First-principles data

With DFT-PBEsol, we obtain for LaAgTa2O7 [I-4m2] a volume of the unit cell (22 atoms) of 319.1 Å³. Calculations on NaCl-type ScSb with PET-MAD-S 1.6 (machine-learned potential) yield a unit cell volume of 204.8 Å³ and a number of formula units Z of 4.